Simulation summary

BEEF-vdW predicts that Y3InN [Pm-3m] (+2.25% biaxial strain in the (001) plane, other dimensions held) has a lowest optical phonon at the zone centre (negative if imaginary) of 103.7 cm⁻¹. DFT (r2SCAN) gives tetragonal Cs$_{4}$F$_{10}$Pu [I4/m, #87] a sizes of spin moments (with spin-orbit coupling, Pu) of 2.29 μB and a net spin moment (with spin-orbit coupling) of 1.87 μB per formula unit. r²SCAN+U+rVV10 shifted to the HSE06 gap gives Fr2WI6 [Fm-3m] a refractive index at long wavelengths of 2.25, an electronic permittivity of 5.08, a refractive index at 589 nm of 2.28, an onset of direct absorption at 1 per μm of 1.39 eV, a calculated onset above band gap of 0.31 eV and an onset of direct absorption at 10 per μm of 1.61 eV. DFT (PBEsol) gives rhombohedral Br$_{6}$InRb$_{2}$Sc [R$\bar{3}$, #148] (remark: doubtful) an electron effective mass of 0.99 m_e. DFT (r2SCAN) gives tetragonal HfNi$_{5}$Sc$_{4}$ [P4/mmm, #123] a bulk modulus of 123 GPa. In experiments on Sb2Se3 (Pnma), the electron mass is 2.2 m_e. r²SCAN+rVV10 gives orthorhombic Sb$_{2}$Se$_{3}$ [Pnma, #62] an electron effective mass of 0.18 m_e. r²SCAN+rVV10 gives I4mm BaSrTi2O6(100) [perovskite (110)] on F-43m SiGe(110) a work of separation of 1.44 J/m², a shortest distance across of 1.68 Å and an interface dipole of -1.29 eV. r²SCAN+rVV10 gives triclinic Cl$_{5}$V [P$\bar{1}$, #2] an electron mass (at 21° from [111]) of 7.7 m_e, an electron mass (at 8° from [1−1−1]) of 13 m_e and an electron mass (at 27° from b) of 25 m_e. r²SCAN+rVV10 shifted to the HSE06 gap gives orthorhombic Ag$_{2}$Fr$_{2}$Te$_{4}$Zr [C222, #21] a calculated onset above band gap of 0.50 eV, an onset of direct absorption at 10 per μm of 2.79 eV, a direct absorption at 589 nm of 0.00 per μm and an efficiency of an ideal solar cell 0.5 μm thick by direct absorption of 10.3 %. DFT (r2SCAN) gives orthorhombic Co$_{2}$GeNSr [Cmcm, #63] an elastic constant (C11) of 179 GPa, an elastic constant (C12) of 48.9 GPa, an elastic constant (C13) of 86.3 GPa, an elastic constant (C22) of 242 GPa, an elastic constant (C23) of 43.8 GPa and an elastic constant (C33) of 194 GPa. DFT (r2SCAN) predicts that orthorhombic IrLa$_{3}$O$_{7}$ [Cmcm, #63] has an energy above hull of 0.0 meV/atom, a cohesive energy of 6.39 eV/atom, a density of 7.50 g/cm³ and a formation energy with spin-orbit coupling of -2.875 eV/atom. r²SCAN+U+rVV10 gives TlCuPdCl5 [C2/c] a plasma frequency of 1.65 eV, a rms Fermi velocity of 3.66 ×10⁵ m/s, a resistivity times mean free path of 78.0 ×10⁻¹⁶ Ω m², a lowest plasma frequency of 0.71 eV, a highest plasma frequency of 2.60 eV and a resistivity times mean free path along best axis of 38.0 ×10⁻¹⁶ Ω m². DFT (PBEsol) gives the (010) facet of orthorhombic In$_{2}$Ti [Cmmm, #65] (13.1-Å-thick slab) a density of states within about 0.2 eV of the Fermi level of 0.517 states/eV per atom. PBEsol+DMFT gives orthorhombic MoO$_{5}$W [Amm2, #38] a largest lasting moment of a d shell in the paramagnet of 0.321 μB, a largest instantaneous moment of a d shell of 1.663 μB and a mass enhancement of the quasiparticles of 1.246. DFT (r2SCAN) predicts that orthorhombic GeNb [P2$_{1}$2$_{1}$2$_{1}$, #19] has a unscreened plasma energy of free electrons of 2.01 eV, a lowest plasmon of 19.57 eV, a sunlight absorbed by an opaque piece of 45 %, a daylight through a 10 nm film of 23 %, a width of hyperbolic range of 0.00 eV and a mean interband ε2 from 800 to 2500 nm of 40. r²SCAN with HSE06 band edges gives a $\mathrm{V_{N}}$ center in orthorhombic N$_{2}$S$_{3}$Y$_{4}$ [Pnnm, #58] (remark: further charges may be stable) a transition level above valence band (+3/+2) of 1.25 eV, a transition level below conduction band (+3/+2) of 0.88 eV, a transition level above valence band (+2/+1) of 2.04 eV and a transition level below conduction band (+2/+1) of 0.09 eV.